Computed values

AgCoF5 (space group #15)
functional: r²SCAN+U+rVV10
theoretical density: 4.70 g cm⁻³
formation energy with respect to competing phases: 13 meV atom⁻¹

amorphous Zn22.3In12.4Si8.1O57.2
functional: r²SCAN+rVV10
remark: a learned potential made the glass
mass per unit volume: 5.37 g cm⁻³

Ta3Ni4Si4 (space group #71)
functional: DFT-r2SCAN
theoretical density: 10.34 g cm⁻³
formation energy with respect to competing phases: 73 meV atom⁻¹
energy of cohesion: 6.16 eV/atom
total density of states (TDOS) at EF: 0.73 per eV per atom

Cu2NiO3 (space group Pmmn)
functional: r²SCAN+U
theoretical density: 6.59 g cm⁻³
formation energy with respect to competing phases: 47 meV atom⁻¹

Pt8PdAu3 (space group #12)
functional: DFT-PBEsol
theoretical density: 20.21 g cm⁻³
average nearest-neighbor distance ⟨dNN⟩: 2.764 angstrom
unit-cell parameter a: 7.852 angstrom
unit-cell edge length b: 7.835 angstrom
lattice parameter c: 6.343 angstrom
angle β between the conventional lattice vectors a and c: 108.1 degrees

RbLiGe2Te3 (space group #176), spin-unpolarized
functional: r²SCAN+rVV10
theoretical density: 4.33 g cm⁻³
energy of cohesion: 3.06 eV/atom

Mg2CuIn2 (space group #72)
functional: DFT-r2SCAN
remark: elastically unstable
theoretical density: 5.39 g cm⁻³

amorphous Sn20.9Mg11In6.1O62
functional: r²SCAN+rVV10
remark: a learned potential made the glass
density (d): 5.899 g cm⁻³
Young's modulus: 125.765 GPa
average cation coordination number: 5.539
average bond length: 2.073 angstrom
formation energy per atom (E_form): -2.024 eV/atom

V2ZnPd5 (space group I4/mmm)
functional: DFT-r2SCAN
theoretical density: 9.953 g cm⁻³
average nearest-neighbor distance ⟨dNN⟩: 2.717 angstrom
unit-cell parameter a: 5.601 angstrom
lattice parameter c: 7.438 angstrom
average Zn-site bond length (12 nearest neighbors): 2.745 angstrom

Sr2ZnTeO6 (space group #12)
functional: DFT-r2SCAN
theoretical density: 6.14 g cm⁻³
formation energy with respect to competing phases: 6 meV atom⁻¹
energy of cohesion: 4.66 eV/atom

TiTaRu2 (space group #225)
functional: DFT-r2SCAN
theoretical density: 11.87 g cm⁻³
formation energy with respect to competing phases: 29 meV atom⁻¹
energy of cohesion: 6.92 eV/atom
total density of states (TDOS) at EF: 0.78 per eV per atom

LiVTe2 (space group #12)
functional: r²SCAN+rVV10
theoretical density: 5.65 g cm⁻³
formation energy with respect to competing phases: 23 meV atom⁻¹
energy of cohesion: 3.67 eV/atom
total density of states (TDOS) at EF: 0.31 per eV per atom